DFT results

[r2SCAN+U] tetragonal BaCoO2 in I-42d: total magnetic moment per atom = 0.00 μB per atom
[r2SCAN+rVV10] chalcopyrite cadmium tin arsenide in I-42d, -1.5% isotropic strain within the (100) plane: strain energy = 2.876 meV atom⁻¹, mean in-plane normal stress in the tension-positive convention = -1.111 GPa
[r2SCAN+rVV10] orthorhombic NaLiPaTe3 in Cmcm: shortest Li–Te bond length = 2.71 angstrom, shortest Pa–Te bond length = 3.08 angstrom, shortest Na–Te bond length = 3.28 angstrom
[PET-MAD-S 1.6 (machine-learned potential)] rhombohedral GaAl2B2As5 in R3m: C44 = 51.25 GPa, Poisson's ratio (Voigt–Reuss–Hill average) = 0.226, Vickers hardness HV from an empirical formula = 8.653 GPa, vL (polycrystal) = 5.983 km s⁻¹, transverse elastic wave velocity in the polycrystal = 3.559 km s⁻¹, elastic-constant Debye temperature TD = 439.0 K
[r²SCAN] rhombohedral Ba3Pt8In in R3m: real permittivity ε′ at 633 nm = 4.4, Im(ε) at 633 nm = 27
[r2SCAN+rVV10] BaIn2PaBr8 in P2/m: energy offset ΔE to the next same-spin valence band = 0.78 eV, ΔE to VB top of opposite spin = 0.76 eV
[the study of a defect (r2SCAN, against HSE06's band edges)] orthorhombic AgHg2BS4 in Pmn21, copper substituting for mercury: formation energy of the defect with the Fermi level at mid-gap, under growth conditions that favour it = 0.27 eV, E_form (lowest-energy defect site, midgap EF, growth conditions favouring the defect) = 0.27 eV
[PBEsol] NaGeO6I in P312, -1% biaxial strain in the (0001) plane: lowest Γ-point phonon frequency excluding acoustic modes (imaginary reported as negative) = 149.1 1/cm
[PBEsol] A15 Mo3Ge in Pm-3n: enthalpy of formation = -0.21 eV/atom; vs measured: formation enthalpy = -21 kJ/mol
[r2SCAN+rVV10] monoclinic In2GaAlTe4 in C2: energy above the convex hull = 118 meV atom⁻¹, crystal binding energy relative to isolated atoms = 3.08 eV/atom, calculated density = 5.35 g/cc, formation enthalpy with spin-orbit coupling = -0.313 eV/atom
[r2SCAN+rVV10] Zr16.4Ti12.8Nb3.6O67.3 glass (remark: a learned potential made the glass; this method failed its lab check; its conductivities tend to be low): κAF at 600 K = 1.25 W/(m K)
[r2SCAN+U] monoclinic CaLaMnFeO6 in Pc: saturation magnetic polarisation Js = 0.82 T